At the r2SCAN level, LaMg10Ag2 in No. 69 shows an unscreened intraband plasma energy of 4.03 eV, a minimum unscreened plasma energy over polarizations of 3.68 eV, a first (lowest) plasmon energy of 10.21 eV, a plasmonic quality factor −ε1/ε2 at 633 nm of 1.1, a solar absorptance at zero transmittance of 26 % and a visible light transmittance of a 10 nm film of 25 %. At the r2SCAN level, antiperovskite Fe4N shows a scattering efficiency of the most intense Raman band of 0 ×10⁻⁹ per cm per sr and a Raman efficiency summed over all modes of 0 ×10⁻⁹ per cm per sr. At the r²SCAN shifted to the HSE06 gap level, CmBS3 in Pna21 shows a refractive index along the a axis at 589 nm of 2.57, an index of refraction along b at a wavelength of 589 nm of 2.67 and a c-axis refractive index at 589 nm of 2.66. At the r²SCAN+rVV10 level, CaPdBi in No. 216 shows a bare plasma frequency ωpl of 4.66 eV, a Fermi-surface rms average of vF of 5.40 ×10⁵ m/s and an interconnect figure of merit ρλ of 13.3 ×10⁻¹⁶ Ω m². According to HSE06, HfZrPd6 in No. 123 (remark: doubtful: the average over energy may be far from the value at the Fermi level itself, and can even change the other way) has a D(E) averaged from about 0.4 eV below to about 0.4 eV above EF of 0.413 states/eV per atom. According to r2SCAN, Li6MgH8 in No. 225 has a me* of 0.71 m_0. At the HSE06 with spin-orbit coupling level, Na2BaPb2TeSe3 in No. 160 shows an Eg,dir − Eg (HSE06+SOC) of 0.00 eV and a SOC-induced band gap narrowing (HSE06) of 0.69 eV. According to r2SCAN, Sr2Ir2AlSi in No. 99 has an unscreened intraband plasma energy of 3.27 eV, a minimum unscreened plasma energy over polarizations of 3.22 eV, a solar absorptance at zero transmittance of 50 %, a visible light transmittance of a 10 nm film of 38 % and an energy width ΔE of the hyperbolic window of 0.00 eV. At the r²SCAN+rVV10 level, cubic Laves phase MgCu2(100)/cubic Si(100) (remark: this method failed a lab check: work of separation) shows an interfacial work of separation of 2.39 J/m². According to HSE06+SOC, p-type conduction in CaYBiSe4 in No. 10 has an absolute Seebeck coefficient S(T = 900 K) at doping level N = 1e+18 cm⁻³ of 719 μV/K, an absolute Seebeck coefficient S(T = 900 K) at doping level N = 1e+19 cm⁻³ of 521 μV/K, an absolute Seebeck coefficient S(T = 900 K) at doping level N = 1e+20 cm⁻³ of 328 μV/K and an absolute Seebeck coefficient S(T = 900 K) at doping level N = 1e+21 cm⁻³ of 146 μV/K. According to r2SCAN, Cr4Se3S3 in R3 has an elastic constant C11 of 136 GPa, an elastic constant C12 of 35.3 GPa, an elastic constant C13 of 38.6 GPa, an elastic constant C33 of 107 GPa, an elastic constant C44 of 54.5 GPa and an elastic constant C14 of -2.3 GPa. At the r2SCAN level, V6SiC4 in No. 63 (remark: metallic, and in good metals electrons carry most of the heat) shows a Pugh ratio (K/G) of 1.66, a longitudinal sound velocity of 8.98 km/s, a transverse wave speed cT of 5.19 km/s, an average speed of sound of 5.76 km/s, a θ_Debye of 792 K and a minimum lattice thermal conductivity κ_min of 2.3 W/m·K.